First-principles data

crystal  symmetry  theory  volume [Å³ per atom]
SnGaMg  P-1  r²SCAN  22.7